Q: What does DFT-r2SCAN give for Zn4TaTi in Pmmm?
A: The product of resistivity and electron mean free path along the least favourable axis is 30.4 ×10⁻¹⁶ Ω m².

Task: estimate the DFT-r2SCAN result for SnInNi2 in Pmm2.
Answer: product of resistivity and electron mean free path along the least favourable axis 23.3 ×10⁻¹⁶ Ω m²